Calculated properties

r2SCAN+rVV10 predicts that Ge2TeSe in R3m (at 600 K) has a median speed (heat carriers along the best direction) of 1.3 km/s and a median lifetime (heat carriers along the best direction) of 4.0 ps.

r²SCAN predicts that triclinic NaPr(SeO4)2 in P-1, no. 2 (at 300 K) has a median speed (heat carriers) of 2.2 km/s.